Computed values

| compound | symmetry | method | result |
|---|---|---|---|
| CaLaNiZn intermetallic | Amm2, No. 38 | DFT-r2SCAN | conventional cell volume 195.1 Å³; number of formula units Z 2 |
| hafnium tin sulfide (HfSnS4) | P-4m2, No. 115 | PET-OMat-S (machine-learned potential) | conventional cell volume (6 atoms) 131.5 Å³; volume per atom 21.91 Å³ |
| Ca2LaRuO6 | P-1 | DFT-r2SCAN | conventional cell volume 265.2 Å³; number of formula units Z 2 |
| cadmium nickel oxide (Cd2NiO4) | C2/m, No. 12 | r²SCAN+U | conventional cell volume (Z = 12) 1030 Å³ |
| magnesium cadmium germanide (MgCd3Ge8) | R-3m, No. 166 | DFT-PBEsol | conventional cell volume (hexagonal axes, 36 atoms) 781.4 Å³; volume per atom 21.70 Å³ |
| calcium gold phosphide (CaAu4P2) | R-3m, No. 166 | HSE12 | conventional cell volume (hexagonal axes, Z = 3) 398.4 Å³ |
| C30H28N2NiS4 | P-1, No. 2 | r²SCAN+rVV10 | conventional cell volume (65 atoms) 653.9 Å³ |
| lithium silicide (Li5Si3) | R-3m, No. 166 | DFT-r2SCAN | conventional cell volume (hexagonal axes, 48 atoms) 776.2 Å³; volume per atom 16.17 Å³ |